| formula | space group | theory | result |
|---|---|---|---|
| silver metaantimonate | C2/m, #12 | r2SCAN meta-GGA | decomposition energy (negative if stable) 13 meV per atom |
| Ge₃VO₈ | Cmmm, #65 | r2SCAN meta-GGA | decomposition energy (negative if stable) 6 meV per atom |
| CoMnSi₂N₄ | P222₁, #17 | r2SCAN meta-GGA | decomposition energy (negative if stable) 19 meV per atom |
| Mg₂RuH₆ | C2/m, #12 | r2SCAN meta-GGA | decomposition energy (negative if stable) -95 meV per atom |
| Rh₂MnSi | Fm3̄m, #225 | r2SCAN meta-GGA | decomposition energy (negative if stable) -16 meV per atom; N(EF) 0.27 per eV per atom |
| NaBeSb | P6̄m2, #187 | HSEsol | decomposition energy (negative if stable) 29 meV per atom |
| BeICl | Cmmm, #65 | r2SCAN+rVV10 | decomposition energy (negative if stable) 13 meV per atom |
| Tl2MoO4 | P212121 | r2SCAN+rVV10 | decomposition energy (negative if stable) 7 meV per atom |
| Sb₂O₂ICl | C2/m, #12 | r2SCAN meta-GGA | decomposition energy (negative if stable) 29 meV per atom |
| BiAl₂Te₂ | P3̄m1, #164 | r2SCAN+D4 | decomposition energy (negative if stable) 28 meV per atom |
| Ti₂TlC MAX phase | - | r2SCAN meta-GGA | decomposition energy (negative if stable) -43 meV per atom; N(EF) 0.28 per eV per atom |
| KAgNiF₆ | F4̄3m, #216 | r2SCAN meta-GGA | decomposition energy (negative if stable) 50 meV per atom |
| copper(II) hydroxyfluoride | P2₁, #4 | r2SCAN+rVV10 | decomposition energy (negative if stable) 18 meV per atom |
| Cu₂BeSiSe₄ | I4̄2m, #121 | r2SCAN meta-GGA | decomposition energy (negative if stable) 37 meV per atom |
| ZrTi3As2 | I4/mmm | r2SCAN meta-GGA | decomposition energy (negative if stable) 24 meV per atom; N(EF) 0.54 per eV per atom |
| Cs2ZrSeCl4 | P4mm | r2SCAN meta-GGA | decomposition energy (negative if stable) 23 meV per atom |
| Rh₃PdAl₃ | R3̄, #148 | r2SCAN meta-GGA | decomposition energy (negative if stable) 46 meV per atom; N(EF) 0.22 per eV per atom |
| Rb₂Tl₈S₅ | I422, #97 | r2SCAN+rVV10 | decomposition energy (negative if stable) 25 meV per atom |
| Co3Pt | Pm-3m | r2SCAN meta-GGA | decomposition energy (negative if stable) 33 meV per atom; N(EF) 0.61 per eV per atom |
| NaTe | Cmcm, #63 | r2SCAN+rVV10 | decomposition energy (negative if stable) 72 meV per atom |
| La₅Ni₂Sn | I4/mcm, #140 | r2SCAN meta-GGA | decomposition energy (negative if stable) 30 meV per atom; N(EF) 0.78 per eV per atom |
| Al₃B₄N | Cm, #8 | r2SCAN meta-GGA | decomposition energy (negative if stable) 96 meV per atom |
| HgGeF₆ | R3̄, #148 | r2SCAN+rVV10 | decomposition energy (negative if stable) -100 meV per atom |
| Tm₃ScTe₆ | C2/m, #12 | r2SCAN meta-GGA | decomposition energy (negative if stable) 14 meV per atom |